DFT results

formula  symmetry  method  remark  result
C10H12Cl2O4  No. 14  r²SCAN+rVV10 shifted to the HSE06 gap  -  calculated absorption onset relative to the band gap 0.00 eV; energy at which direct absorption first reaches 10 per micrometre 3.52 eV; direct optical absorption coefficient α at λ = 589 nm 0.00 per μm; photovoltaic efficiency limit of a 0.5 μm film from direct optical transitions 1.2 %
Na2P3  No. 69  r²SCAN shifted to the HSE06 gap  -  calculated absorption onset relative to the band gap 0.70 eV; energy at which direct absorption first reaches 10 per micrometre 1.73 eV; direct optical absorption coefficient α at λ = 589 nm 25 per μm; photovoltaic efficiency limit of a 0.5 μm film from direct optical transitions 12.2 %
Li2EuSiSe4  No. 121  r²SCAN shifted to the HSE06 gap  -  calculated absorption onset relative to the band gap 0.43 eV; energy at which direct absorption first reaches 10 per micrometre 3.44 eV; direct optical absorption coefficient α at λ = 589 nm 0.00 per μm; photovoltaic efficiency limit of a 0.5 μm film from direct optical transitions 7.3 %
NiMn(PO4)2  No. 11  r²SCAN+U shifted to the HSE06 gap  -  calculated absorption onset relative to the band gap 0.04 eV; energy at which direct absorption first reaches 10 per micrometre 2.37 eV; direct optical absorption coefficient α at λ = 589 nm 1.6 per μm; photovoltaic efficiency limit of a 0.5 μm film from direct optical transitions 20.4 %
NaZnAsS3  No. 11  r²SCAN+rVV10 shifted to the HSE06 gap  -  calculated absorption onset relative to the band gap 0.18 eV; energy at which direct absorption first reaches 10 per micrometre 2.90 eV; direct optical absorption coefficient α at λ = 589 nm 0.00 per μm; photovoltaic efficiency limit of a 0.5 μm film from direct optical transitions 16.9 %
C20H12AgN3O3  No. 2  r²SCAN+rVV10 shifted to the HSE06 gap  -  calculated absorption onset relative to the band gap 0.13 eV; energy at which direct absorption first reaches 10 per micrometre 3.24 eV; direct optical absorption coefficient α at λ = 589 nm 0.00 per μm; photovoltaic efficiency limit of a 0.5 μm film from direct optical transitions 4.2 %
Sr2GdRuO6  C2/m  r²SCAN shifted to the HSE06 gap  -  calculated absorption onset relative to the band gap 0.61 eV; energy at which direct absorption first reaches 10 per micrometre 3.08 eV; direct optical absorption coefficient α at λ = 589 nm 0.00 per μm; photovoltaic efficiency limit of a 0.5 μm film from direct optical transitions 5.5 %
Na2CuNiF7  Imma  r²SCAN+U shifted to the HSE06 gap  -  calculated absorption onset relative to the band gap 0.13 eV; energy at which direct absorption first reaches 10 per micrometre 2.10 eV; direct optical absorption coefficient α at λ = 589 nm 11 per μm; photovoltaic efficiency limit of a 0.5 μm film from direct optical transitions 21.2 %
PmZn3P3  No. 194  r²SCAN shifted to the HSE06 gap  4f levels left out  calculated absorption onset relative to the band gap 1.37 eV; energy at which direct absorption first reaches 10 per micrometre 2.08 eV; direct optical absorption coefficient α at λ = 589 nm 11 per μm; photovoltaic efficiency limit of a 0.5 μm film from direct optical transitions 3.9 %
ZnRuO4  No. 13  r²SCAN shifted to the HSE06 gap  -  calculated absorption onset relative to the band gap 0.10 eV; energy at which direct absorption first reaches 10 per micrometre 1.32 eV; direct optical absorption coefficient α at λ = 589 nm 37 per μm; photovoltaic efficiency limit of a 0.5 μm film from direct optical transitions 29.7 %
LaBiOSe2  No. 129  r²SCAN+rVV10 shifted to the HSE06 gap  -  calculated absorption onset relative to the band gap 0.00 eV; energy at which direct absorption first reaches 10 per micrometre 1.40 eV; direct optical absorption coefficient α at λ = 589 nm 53 per μm; photovoltaic efficiency limit of a 0.5 μm film from direct optical transitions 31.4 %
RbLaUS4  No. 74  r²SCAN+rVV10 shifted to the HSE06 gap  -  calculated absorption onset relative to the band gap 0.24 eV; energy at which direct absorption first reaches 10 per micrometre 2.85 eV; direct optical absorption coefficient α at λ = 589 nm 0.00 per μm; photovoltaic efficiency limit of a 0.5 μm film from direct optical transitions 7.8 %
CsMnS2  No. 12  r²SCAN+rVV10 shifted to the HSE06 gap  -  calculated absorption onset relative to the band gap 0.27 eV; energy at which direct absorption first reaches 10 per micrometre 3.04 eV; direct optical absorption coefficient α at λ = 589 nm 2.2 per μm; photovoltaic efficiency limit of a 0.5 μm film from direct optical transitions 24.4 %
trirutile LiFe2F6  No. 102  r²SCAN+U shifted to the HSE06 gap  -  calculated absorption onset relative to the band gap 0.03 eV; direct optical absorption coefficient α at λ = 589 nm 0.00 per μm; photovoltaic efficiency limit of a 0.5 μm film from direct optical transitions 6.3 %
Tl3Ce3ZrSe8  No. 166  r²SCAN+rVV10 shifted to the HSE06 gap  -  calculated absorption onset relative to the band gap 0.39 eV; energy at which direct absorption first reaches 10 per micrometre 3.12 eV; direct optical absorption coefficient α at λ = 589 nm 0.80 per μm; photovoltaic efficiency limit of a 0.5 μm film from direct optical transitions 17.1 %
C20H12F4N2  P21/c  r²SCAN+rVV10 shifted to the HSE06 gap  -  calculated absorption onset relative to the band gap 0.35 eV; energy at which direct absorption first reaches 10 per micrometre 3.12 eV; direct optical absorption coefficient α at λ = 589 nm 0.00 per μm
LiSnSbS4  No. 74  r²SCAN shifted to the HSE06 gap  -  calculated absorption onset relative to the band gap 1.06 eV; energy at which direct absorption first reaches 10 per micrometre 1.90 eV; direct optical absorption coefficient α at λ = 589 nm 13 per μm; photovoltaic efficiency limit of a 0.5 μm film from direct optical transitions 5.7 %
CsLiPaS3  No. 63  r²SCAN+rVV10 shifted to the HSE06 gap  -  calculated absorption onset relative to the band gap 0.02 eV; energy at which direct absorption first reaches 10 per micrometre 4.90 eV; direct optical absorption coefficient α at λ = 589 nm 0.00 per μm; photovoltaic efficiency limit of a 0.5 μm film from direct optical transitions 12.6 %
C5H3ClCuNS  No. 14  r²SCAN+rVV10 shifted to the HSE06 gap  -  calculated absorption onset relative to the band gap 0.01 eV; energy at which direct absorption first reaches 10 per micrometre 2.47 eV; direct optical absorption coefficient α at λ = 589 nm 0.00 per μm; photovoltaic efficiency limit of a 0.5 μm film from direct optical transitions 16.8 %
AgHf(BO3)2  No. 15  r²SCAN shifted to the HSE06 gap  -  calculated absorption onset relative to the band gap 0.07 eV; energy at which direct absorption first reaches 10 per micrometre 1.90 eV; photovoltaic efficiency limit of a 0.5 μm film from direct optical transitions 23.7 %
K3PrTm2Te6  No. 12  r²SCAN+rVV10 shifted to the HSE06 gap  4f levels left out  calculated absorption onset relative to the band gap 0.90 eV; energy at which direct absorption first reaches 10 per micrometre 2.93 eV; direct optical absorption coefficient α at λ = 589 nm 0.00 per μm; photovoltaic efficiency limit of a 0.5 μm film from direct optical transitions 4.6 %
ordered Cs0.75K0.25Te  No. 71  r²SCAN+rVV10 shifted to the HSE06 gap  -  calculated absorption onset relative to the band gap 1.25 eV; energy at which direct absorption first reaches 10 per micrometre 3.71 eV; direct optical absorption coefficient α at λ = 589 nm 0.69 per μm; photovoltaic efficiency limit of a 0.5 μm film from direct optical transitions 11.1 %
ZrSeS  No. 31  r²SCAN+rVV10 shifted to the HSE06 gap  -  calculated absorption onset relative to the band gap 0.60 eV; energy at which direct absorption first reaches 10 per micrometre 2.17 eV; direct optical absorption coefficient α at λ = 589 nm 6.1 per μm; photovoltaic efficiency limit of a 0.5 μm film from direct optical transitions 16.9 %
C14H12O6S3  C2/c  r²SCAN+rVV10 shifted to the HSE06 gap  -  calculated absorption onset relative to the band gap 0.00 eV; energy at which direct absorption first reaches 10 per micrometre 2.57 eV; direct optical absorption coefficient α at λ = 589 nm 0.00 per μm; photovoltaic efficiency limit of a 0.5 μm film from direct optical transitions 12.7 %